GaIn2Te2Se (space group P3m1, no. 156); PET-OMAD-S (machine-learned potential); volume of the conventional unit cell: 156.5 Å³; number of formula units Z: 1